Calculated properties

We ran r2SCAN+rVV10 on a random mixed crystal of HgxV1−xSe (x = 0.933) [No. 216] and found that its mixing enthalpy ΔH_mix is -0.6 meV atom⁻¹, its solid-solution interaction parameter W is -0.018 eV per shared site, its net spin magnetic moment per atom is 0.09 μB per atom, its mass per unit volume is 7.80 g/cm3 and its relative volume of mixing ΔV_mix/V_Vegard is 0.3 %.
When holes in orthorhombic CsAlH4 is calculated with r2SCAN + SOC (remark: The holes are so heavy that they may hop rather than move in bands, which the calculation assumes), the thermopower at 900 K for a doping level of 1e+18 cm⁻³ is 859 μV K⁻¹, the thermopower at 900 K for a doping level of 1e+19 cm⁻³ is 661 μV K⁻¹, the thermopower at 900 K for a doping level of 1e+20 cm⁻³ is 462 μV K⁻¹ and the thermopower at 900 K for a doping level of 1e+21 cm⁻³ is 263 μV K⁻¹.
We ran RPA+ on HSE06's orbitals on a neutral Cl monovacancy in rock salt NaCl (charge state 0, unpaired electrons: 1) (remark: this method missed its lab check) and found that its defect formation energy (reference: ½ Cl2, isolated molecule) is 5.08 eV.
When amorphous B0.58Si0.42O1.537N0.116 is calculated with r2SCAN+rVV10 (remark: a learned potential made the glass; the cells have voids), the clamped-ion relative permittivity is 2.24 and the static dielectric constant is 3.73.
When RbH3P2O6 [P-1] is calculated with r2SCAN+rVV10, the net magnetization is 0.00 μB per atom.
When orthorhombic Ca2Ru2O7 [No. 46] is calculated with r2SCAN, the net magnetization is 0.00 μB per atom.
When monoclinic Cs3Ba2NpS6 [No. 12] is calculated with r2SCAN+rVV10, the ΔE_hull is 4 meV atom⁻¹, the cohesive energy Ec is 4.37 eV/atom, the mass per unit volume is 4.56 g/cm3 and the formation energy with SOC is -1.869 eV/atom.
We ran r2SCAN+rVV10 on monoclinic Cs3GeTe3 [No. 15] and found that its E_f is -1.01 eV/atom.
We ran HSE06 on a defect pair of substitutional F on the O site and substitutional Ta on the Hf site in ordered Hf0.5Zr0.5O2 [No. 7] (compositionally ordered alloy) and found that its (2+/+) charge transition level above the VBM is 4.43 eV, its (2+/+) charge transition level below the CBM is 1.15 eV, its (+/2-) charge transition level above the VBM is 4.89 eV and its (+/2-) charge transition level below the CBM is 0.70 eV.
When monoclinic C16H12K2O6 [No. 14] is calculated with r2SCAN+rVV10, the main component Vzz of the EFG tensor at K is 2.25 ×10²¹ V/m², the electric field gradient asymmetry η at the potassium nucleus is 0.34, the K NQCC (absolute value) is 3.29 MHz and the highest-frequency K NQR line is 1.67 MHz.
When orthorhombic Na2FeTcF8 [No. 65] is calculated with r2SCAN+U, the main component Vzz of the EFG tensor at Na is 0.65 ×10²¹ V/m², the electric field gradient asymmetry η at the sodium nucleus is 0.21, the Na NQCC (absolute value) is 1.62 MHz, the highest-frequency Na NQR line is 0.817 MHz, the main component Vzz of the EFG tensor at Fe is 6.15 ×10²¹ V/m² and the electric field gradient asymmetry η at the iron nucleus is 0.84.
When a cubic SiGe(110)/cubic RuSi(110) stack is calculated with r2SCAN+rVV10, the work of interfacial separation is 2.73 J/m², the d_min (film–substrate) is 2.37 angstrom and the interfacial dipole energy is -0.466 eV.
We ran HSE06+D3(BJ) on Aurivillius-phase BaBi2Nb2O9 and found that its calculated Eg^dir is 3.229 eV and its median optical excitation energy is 7.618 eV.
We ran PET-OMat-S (machine-learned potential) on trigonal Ga2Al4As3Bi3 [No. 156] and found that its Voigt–Reuss–Hill shear modulus is 25.71 GPa, its VRH-averaged elastic modulus E is 64.91 GPa, its C11 is 80.44 GPa, its C12 is 27.83 GPa, its C13 is 25.20 GPa and its C33 is 93.15 GPa.
When cubic Fe2Sc2O7 [No. 227] is calculated with r2SCAN+U, the main component Vzz of the EFG tensor at Fe is 4.45 ×10²¹ V/m², the electric field gradient asymmetry η at the iron nucleus is 0.00, the main component Vzz of the EFG tensor at Sc is -4.57 ×10²¹ V/m², the electric field gradient asymmetry η at the scandium nucleus is 0.00, the Sc NQCC (absolute value) is 24.3 MHz and the highest-frequency Sc NQR line is 5.21 MHz.
When Au7In2Ga2 [C2/m] (-1.5% biaxial strain in the (001) plane) is calculated with MGGAC, the DOS near EF (about ±0.4 eV) is 0.286 states/eV per atom.